DFT-r2SCAN run on Ti₂Ni₄Al₃ (space group P3̄m1, no. 164) finished: Im ε_inter at ħω = 0.5 eV = 54, Im ε_inter at ħω = 0.75 eV = 40, Im ε_inter at ħω = 1 eV = 28, Im ε_inter at ħω = 1.25 eV = 20, Im ε_inter at ħω = 1.5 eV = 15, Im ε_inter at ħω = 2 eV = 19
DFT-r2SCAN run on BaIr2Ga3 (space group Cmcm) finished: Im ε_inter at ħω = 0.5 eV = 51, Im ε_inter at ħω = 0.75 eV = 52, Im ε_inter at ħω = 1 eV = 42, Im ε_inter at ħω = 1.25 eV = 30, Im ε_inter at ħω = 1.5 eV = 23, Im ε_inter at ħω = 2 eV = 13
DFT-r2SCAN run on La₂Ni₄AgSi₃ (space group P4̄m2, no. 115) finished: Im ε_inter at ħω = 3 eV = 10, Im ε_inter at ħω = 5 eV = 8.5
DFT-r2SCAN run on Y₂AgSe (space group Cmcm, no. 63) finished: Im ε_inter at ħω = 3 eV = 5.2, Im ε_inter at ħω = 5 eV = 6.5